YSc$_2$GaN$_4$ (space group #65) was studied in PBE0, where its computed band gap equals 2.26 eV. Within r2SCANh, BaAl$_2$GeS$_6$ (space group #1) is found to have a computed band gap of 3.91 eV. Within HSE06, Ti$_3$O$_5$F$_2$ (space group #119) is found to have a computed band gap of 3.30 eV. Within HSE06, PbSiTeO$_6$ (space group #149) is found to have a computed band gap of 3.83 eV.